DFT results

NiV2O3F6 (Cc) was studied in PBE+U (remark: another spin order may be lower), where its net magnetic moment equals 2.00 μB per formula unit.

o-terbium manganite was studied in r²SCAN0 (remark: in its own antiferromagnetic order; 4f moments left out), where its net magnetic moment equals 0.00 μB per formula unit.